Computed values

| crystal | symmetry | theory | correlation energy contribution to cohesion [eV atom⁻¹] |
|---|---|---|---|
| AlSiTe | R-3m | derived from AFQMC on cohesion (with the RPA's size correction) | 1.52 |